Simulation summary

Formula	Space group	Theory	Result
La2GeSi	C2/m	r2SCAN	rigidity modulus 40.2 GPa; Young's modulus 100 GPa; Poisson's ratio σ 0.25; theoretical density 5.96 g/cm3; bulk modulus B 64.1 GPa; universal anisotropy index A^U 0.82
Al3Fe3Mn2	Immm, no. 71	r2SCAN	rigidity modulus 45 GPa; Young's modulus 119 GPa
C16H16O2S	P-1, no. 2	r2SCAN+rVV10	rigidity modulus 6.9 GPa; Young's modulus 17.6 GPa; Poisson's ratio σ 0.28; theoretical density 1.41 g/cm3; bulk modulus B 13.0 GPa; universal anisotropy index A^U 2.1
Re2Mo2ZnS8	Imm2, no. 44	r2SCAN+rVV10	rigidity modulus 67 GPa; Young's modulus 169 GPa